Simulation summary

Os(0001)/Sr-terminated SrZrO3(101) by r²SCAN+rVV10 -> interface distance d_int 2.44 Å
Al3Sc(111)/LiNbO3(11−20) by r²SCAN+rVV10 -> interface distance d_int 1.98 Å
Ru(0001)/rutile-type GeO2(110) by r²SCAN+rVV10 -> interface distance d_int 1.91 Å
W(110) on NaF(001) (rock salt structure) by r²SCAN+rVV10 -> interface distance d_int 2.40 Å